{"compound": "Y3NiSn3Ge2", "space_group": "P-62m", "method": "r²SCAN", "plasma frequency [eV]": 3.67, "rms band velocity at the Fermi level [×10⁵ m/s]": 4.45, "figure of merit ρ0λ [×10⁻¹⁶ Ω m²]": 17.8, "minimum plasma frequency [eV]": 2.68, "largest intraband plasma frequency [eV]": 4.08, "electrical resistivity times electron mean free path (ρ·λ) for transport along the best axis [×10⁻¹⁶ Ω m²]": 14.8}
{"compound": "Au (100)/Zn2SnO4 (010) [spinel (110)] interface", "method": "r2SCAN+rVV10", "shortest interfacial contact distance [Å]": 2.17, "interface dipole Δ [eV]": -0.0212}
{"compound": "Sr5AuZn2", "space_group": "I4/mcm", "method": "r²SCAN", "density of states at the Fermi level with spin-orbit coupling [per eV per atom]": 0.75}
{"compound": "Ni2CoTaO6", "space_group": "R3", "method": "r2SCAN+rVV10", "net magnetization [μ_B/atom]": 0.40}
{"compound": "FrCr(CO3)2", "space_group": "R-3", "method": "r2SCAN+U shifted to the HSE06 gap", "optical absorption edge at 1 μm⁻¹ (direct transitions only) [eV]": 4.75, "calculated excess of the optical onset over the energy gap [eV]": 0.10, "optical absorption edge at 10 μm⁻¹ (direct transitions only) [eV]": 4.82, "α_dir(589 nm) [per μm]": 0.00, "maximum theoretical PV efficiency for a 0.5-micrometer-thick absorber (direct absorption only) [%]": 0.0}
{"compound": "HfNb5", "space_group": "Cmmm", "method": "PET-OMat-S (machine-learned potential)", "polycrystalline shear modulus in the Voigt-Reuss-Hill approximation [GPa]": 16.23, "modulus of elasticity (Hill average) [GPa]": 46.95, "isotropic Poisson ratio (VRH)": 0.447, "longitudinal wave speed cL in a polycrystal [km s⁻¹]": 4.224, "vt (polycrystal) [km s⁻¹]": 1.313, "Debye temperature derived from elastic moduli [K]": 167.1}
{"compound": "Ni4Ir", "space_group": "I4/m", "method": "r²SCAN", "average on-site force constant of Ni [N/m]": 151, "average on-site force constant of Ir [N/m]": 227}
{"compound": "Ba2As2Te5", "space_group": "P2_1", "method": "r2SCAN+rVV10", "me* at 10° from a [m₀]": 0.25, "electron effective mass in a direction tilted 10 degrees from the perpendicular to the ab plane [m₀]": 0.80, "me*[010] [m₀]": 2.4}